Calculated properties

amorphous Sn73W19In8 oxide; r2SCAN+rVV10 (remark: a learned potential made the glass); Cahill–Pohl κ_min at 300 K: 0.81 W/mK; high-temperature limit of the Cahill-Pohl minimum thermal conductivity: 0.88 W/mK; speed of sound (longitudinal): 4.39 km/s; shear sound velocity: 2.34 km/s
melt-quenched amorphous Hf₀.₅₆Zr₀.₃₂Al₀.₁₂OxNy (N/(N+O) = 0.11); r2SCAN+rVV10 (remark: a learned potential made the glass); Cahill–Pohl κ_min at 300 K: 0.97 W/mK; high-temperature limit of the Cahill-Pohl minimum thermal conductivity: 1.1 W/mK; speed of sound (longitudinal): 5.11 km/s; shear sound velocity: 2.68 km/s
melt-quenched amorphous Ga₁₉Ge₄₇Se₃₄; r2SCAN+rVV10 (remark: a learned potential made the glass; its conductivities tend to be high); Cahill–Pohl κ_min at 300 K: 0.49 W/mK; high-temperature limit of the Cahill-Pohl minimum thermal conductivity: 0.52 W/mK; speed of sound (longitudinal): 3.66 km/s; shear sound velocity: 2.10 km/s
melt-quenched amorphous Sn₀.₇₅W₀.₁₅In₀.₁O₂.₁; r2SCAN+rVV10 (remark: a learned potential made the glass); Cahill–Pohl κ_min at 300 K: 0.92 W/mK; high-temperature limit of the Cahill-Pohl minimum thermal conductivity: 1.0 W/mK; speed of sound (longitudinal): 4.82 km/s; shear sound velocity: 2.60 km/s
melt-quenched amorphous As₁₇Te₈₃; r2SCAN+rVV10 (remark: a learned potential made the glass; its conductivities tend to be high); Cahill–Pohl κ_min at 300 K: 0.22 W/mK; high-temperature limit of the Cahill-Pohl minimum thermal conductivity: 0.23 W/mK; speed of sound (longitudinal): 2.11 km/s; shear sound velocity: 1.13 km/s
melt-quenched amorphous Si₀.₆₂Al₀.₃₈O₁.₈₁; r2SCAN+rVV10 (remark: a learned potential made the glass); Cahill–Pohl κ_min at 300 K: 1.1 W/mK; high-temperature limit of the Cahill-Pohl minimum thermal conductivity: 1.3 W/mK; speed of sound (longitudinal): 6.18 km/s; shear sound velocity: 3.57 km/s
melt-quenched amorphous Al₀.₃₉Ta₀.₃₆Ti₀.₂₅O₁.₉₈₅; r2SCAN+rVV10 (remark: a learned potential made the glass); Cahill–Pohl κ_min at 300 K: 1.0 W/mK; high-temperature limit of the Cahill-Pohl minimum thermal conductivity: 1.1 W/mK; speed of sound (longitudinal): 5.16 km/s; shear sound velocity: 2.84 km/s
melt-quenched amorphous Ga₀.₅₉Sn₀.₄₁O₁.₇₀₅; r2SCAN+rVV10 (remark: a learned potential made the glass); Cahill–Pohl κ_min at 300 K: 1.0 W/mK; high-temperature limit of the Cahill-Pohl minimum thermal conductivity: 1.2 W/mK; speed of sound (longitudinal): 5.53 km/s; shear sound velocity: 2.85 km/s
amorphous Ta40Si39Hf21 oxide; r2SCAN+rVV10 (remark: a learned potential made the glass); Cahill–Pohl κ_min at 300 K: 0.77 W/mK; high-temperature limit of the Cahill-Pohl minimum thermal conductivity: 0.83 W/mK; speed of sound (longitudinal): 4.13 km/s; shear sound velocity: 2.32 km/s
melt-quenched amorphous Zr₀.₅₂Ba₀.₃₃Hf₀.₁₅O₁.₆₇; r2SCAN+rVV10 (remark: a learned potential made the glass); Cahill–Pohl κ_min at 300 K: 0.77 W/mK; high-temperature limit of the Cahill-Pohl minimum thermal conductivity: 0.84 W/mK; speed of sound (longitudinal): 4.61 km/s; shear sound velocity: 2.38 km/s
amorphous Si75Sr25 oxynitride with 67% N; r2SCAN+rVV10 (remark: a learned potential made the glass); Cahill–Pohl κ_min at 300 K: 1.2 W/mK; high-temperature limit of the Cahill-Pohl minimum thermal conductivity: 1.4 W/mK; speed of sound (longitudinal): 6.74 km/s; shear sound velocity: 3.74 km/s
melt-quenched amorphous In₀.₆₇Sn₀.₃₃O₁.₆₆₅; r2SCAN+rVV10 (remark: a learned potential made the glass); Cahill–Pohl κ_min at 300 K: 0.91 W/mK; high-temperature limit of the Cahill-Pohl minimum thermal conductivity: 1.0 W/mK; speed of sound (longitudinal): 5.11 km/s; shear sound velocity: 2.54 km/s
melt-quenched amorphous Zr₀.₅₆Ti₀.₄₄O₂; r2SCAN+rVV10 (remark: a learned potential made the glass); Cahill–Pohl κ_min at 300 K: 1.1 W/mK; high-temperature limit of the Cahill-Pohl minimum thermal conductivity: 1.3 W/mK; speed of sound (longitudinal): 6.23 km/s; shear sound velocity: 3.22 km/s
amorphous In64Hf19Si17 oxide; r2SCAN+rVV10 (remark: a learned potential made the glass); Cahill–Pohl κ_min at 300 K: 0.88 W/mK; high-temperature limit of the Cahill-Pohl minimum thermal conductivity: 0.97 W/mK; speed of sound (longitudinal): 4.85 km/s; shear sound velocity: 2.44 km/s
amorphous C80B15Si5 at 2.995 g/cm³; r2SCAN+rVV10 (remark: a learned potential made the glass); Cahill–Pohl κ_min at 300 K: 1.9 W/mK; high-temperature limit of the Cahill-Pohl minimum thermal conductivity: 4.8 W/mK; speed of sound (longitudinal): 14.1 km/s; shear sound velocity: 8.61 km/s
melt-quenched amorphous S₉Sb₁₁Se₁₁Te₆₉; r2SCAN+rVV10 (remark: a learned potential made the glass; its conductivities tend to be high); Cahill–Pohl κ_min at 300 K: 0.24 W/mK; high-temperature limit of the Cahill-Pohl minimum thermal conductivity: 0.24 W/mK; speed of sound (longitudinal): 2.23 km/s; shear sound velocity: 1.16 km/s
melt-quenched amorphous Si₀.₇C₀.₁₇B₀.₁₃ (density 2.531 g/cm³); r2SCAN+rVV10 (remark: a learned potential made the glass); Cahill–Pohl κ_min at 300 K: 1.3 W/mK; high-temperature limit of the Cahill-Pohl minimum thermal conductivity: 1.7 W/mK; speed of sound (longitudinal): 8.61 km/s; shear sound velocity: 5.02 km/s
melt-quenched amorphous Hf₀.₇₉Al₀.₂₁OxNy (N/(N+O) = 0.07); r2SCAN+rVV10 (remark: a learned potential made the glass); Cahill–Pohl κ_min at 300 K: 0.96 W/mK; high-temperature limit of the Cahill-Pohl minimum thermal conductivity: 1.1 W/mK; speed of sound (longitudinal): 4.92 km/s; shear sound velocity: 2.61 km/s
melt-quenched amorphous Al₀.₇₉P₀.₂₁O₁.₇₁; r2SCAN+rVV10 (remark: a learned potential made the glass); Cahill–Pohl κ_min at 300 K: 1.3 W/mK; high-temperature limit of the Cahill-Pohl minimum thermal conductivity: 1.6 W/mK; speed of sound (longitudinal): 6.97 km/s; shear sound velocity: 3.87 km/s
amorphous As7Sb7Te86; r2SCAN+rVV10 (remark: a learned potential made the glass; its conductivities tend to be high); Cahill–Pohl κ_min at 300 K: 0.23 W/mK; high-temperature limit of the Cahill-Pohl minimum thermal conductivity: 0.23 W/mK; speed of sound (longitudinal): 2.19 km/s; shear sound velocity: 1.18 km/s
melt-quenched amorphous Zn₀.₆₅Ga₀.₂Ge₀.₁₅O₁.₂₅; r2SCAN+rVV10 (remark: a learned potential made the glass); Cahill–Pohl κ_min at 300 K: 0.96 W/mK; high-temperature limit of the Cahill-Pohl minimum thermal conductivity: 1.1 W/mK; speed of sound (longitudinal): 5.19 km/s; shear sound velocity: 2.53 km/s
melt-quenched amorphous Al₀.₈₄Nb₀.₁₆O₁.₆₆; r2SCAN+rVV10 (remark: a learned potential made the glass); Cahill–Pohl κ_min at 300 K: 1.4 W/mK; high-temperature limit of the Cahill-Pohl minimum thermal conductivity: 1.8 W/mK; speed of sound (longitudinal): 7.45 km/s; shear sound velocity: 4.10 km/s
melt-quenched amorphous Si₀.₃₄Nb₀.₃₃Ta₀.₂₈Pb₀.₀₅O₂.₂₅₅; r2SCAN+rVV10 (remark: a learned potential made the glass); Cahill–Pohl κ_min at 300 K: 0.74 W/mK; high-temperature limit of the Cahill-Pohl minimum thermal conductivity: 0.79 W/mK; speed of sound (longitudinal): 3.97 km/s; shear sound velocity: 2.36 km/s
melt-quenched amorphous Ge₅₀Sb₅Sn₁₅Te₃₀; r2SCAN+rVV10 (remark: a learned potential made the glass; its conductivities tend to be high); Cahill–Pohl κ_min at 300 K: 0.38 W/mK; high-temperature limit of the Cahill-Pohl minimum thermal conductivity: 0.39 W/mK; speed of sound (longitudinal): 3.10 km/s; shear sound velocity: 1.74 km/s
melt-quenched amorphous Ge₂₆Se₆₉Sn₅; r2SCAN+rVV10 (remark: a learned potential made the glass; its conductivities tend to be high); Cahill–Pohl κ_min at 300 K: 0.26 W/mK; high-temperature limit of the Cahill-Pohl minimum thermal conductivity: 0.27 W/mK; speed of sound (longitudinal): 2.22 km/s; shear sound velocity: 1.22 km/s
amorphous Si76P24 oxide; r2SCAN+rVV10 (remark: a learned potential made the glass); Cahill–Pohl κ_min at 300 K: 1.0 W/mK; high-temperature limit of the Cahill-Pohl minimum thermal conductivity: 1.2 W/mK; speed of sound (longitudinal): 5.57 km/s; shear sound velocity: 3.39 km/s
melt-quenched amorphous Si₀.₆₂Ca₀.₃₈O₁.₆₂; r2SCAN+rVV10 (remark: a learned potential made the glass); Cahill–Pohl κ_min at 300 K: 1.0 W/mK; high-temperature limit of the Cahill-Pohl minimum thermal conductivity: 1.2 W/mK; speed of sound (longitudinal): 5.67 km/s; shear sound velocity: 3.20 km/s
amorphous Al73Hf27 oxynitride with 47% N; r2SCAN+rVV10 (remark: a learned potential made the glass); Cahill–Pohl κ_min at 300 K: 1.2 W/mK; high-temperature limit of the Cahill-Pohl minimum thermal conductivity: 1.5 W/mK; speed of sound (longitudinal): 6.41 km/s; shear sound velocity: 3.50 km/s
amorphous Hf78Ta22 oxide; r2SCAN+rVV10 (remark: a learned potential made the glass); Cahill–Pohl κ_min at 300 K: 0.87 W/mK; high-temperature limit of the Cahill-Pohl minimum thermal conductivity: 0.96 W/mK; speed of sound (longitudinal): 4.63 km/s; shear sound velocity: 2.35 km/s
melt-quenched amorphous Sn₀.₆₇Si₀.₂₅W₀.₀₈O₂.₀₈; r2SCAN+rVV10 (remark: a learned potential made the glass); Cahill–Pohl κ_min at 300 K: 0.90 W/mK; high-temperature limit of the Cahill-Pohl minimum thermal conductivity: 0.99 W/mK; speed of sound (longitudinal): 4.77 km/s; shear sound velocity: 2.61 km/s
amorphous Nb62Ti23Zr15 oxide; r2SCAN+rVV10 (remark: a learned potential made the glass); Cahill–Pohl κ_min at 300 K: 0.93 W/mK; high-temperature limit of the Cahill-Pohl minimum thermal conductivity: 1.0 W/mK; speed of sound (longitudinal): 5.02 km/s; shear sound velocity: 2.74 km/s
melt-quenched amorphous Hf₀.₉₃Al₀.₀₇OxNy (N/(N+O) = 0.5); r2SCAN+rVV10 (remark: a learned potential made the glass); Cahill–Pohl κ_min at 300 K: 0.92 W/mK; high-temperature limit of the Cahill-Pohl minimum thermal conductivity: 1.0 W/mK; speed of sound (longitudinal): 4.85 km/s; shear sound velocity: 2.55 km/s